Tb<sub>3</sub>Pt<sub>2</sub>Ga<sub>9</sub> [Immm] by r2SCAN (remark: 4f levels left out) -> convex hull distance ΔE<sub>hull</sub> 11 meV per atom, density of states at the Fermi energy 0.28 per eV per atom, unrenormalized Sommerfeld coefficient γ<sub>0</sub> 9.1 mJ/(mol K²), ρ 9.70 g/cm3, formation energy per atom including spin-orbit coupling -0.766 eV per atom
LaTi<sub>2</sub>Ni<sub>2</sub> [I4/mmm] by r2SCAN -> convex hull distance ΔE<sub>hull</sub> 109 meV per atom, energy of cohesion 4.73 eV per atom, density of states at the Fermi energy 0.79 per eV per atom, unrenormalized Sommerfeld coefficient γ<sub>0</sub> 9.35 mJ/(mol K²), ρ 6.41 g/cm3
Cs3Er2Br9 [R-3c] by r²SCAN+rVV10 -> heat capacity C<sub>v</sub> at 50 K 220 J/(mol K), heat capacity C<sub>v</sub> at 100 K 298 J/(mol K), heat capacity C<sub>v</sub> at 200 K 335 J/(mol K), heat capacity C<sub>v</sub> at 298 K 342 J/(mol K), heat capacity C<sub>v</sub> at 600 K 347 J/(mol K), heat capacity C<sub>v</sub> at 1000 K 349 J/(mol K)
HfZr<sub>5</sub>Co<sub>6</sub> [Immm] by r2SCAN -> convex hull distance ΔE<sub>hull</sub> 1 meV per atom, energy of cohesion 5.60 eV per atom, density of states at the Fermi energy 0.50 per eV per atom, unrenormalized Sommerfeld coefficient γ<sub>0</sub> 14.2 mJ/(mol K²), ρ 8.33 g/cm3, formation energy per atom including spin-orbit coupling -0.335 eV per atom